Calculated properties

compound & symmetry & case & theory & result \\
\hline
monoclinic TiW4 & C2/m & - & r2SCAN & modulus of elasticity in shear 109 GPa; E 287 GPa \\
cubic In5Se8 & F-43m & (110) facet & r2SCAN & surface energy per unit area 0.18 J/m^2 \\
monoclinic Ta2Te4O13 & Pc & - & r2SCAN & theoretical Eg 3.18 eV \\
tetragonal La4Mg3Zn & P4/mmm & - & r2SCAN & elastic tensor component C11 50.6 GPa; elastic tensor component C12 33.1 GPa; elastic tensor component C13 30.4 GPa; elastic tensor component C33 46.3 GPa; elastic tensor component C44 36.3 GPa; elastic tensor component C66 35.7 GPa \\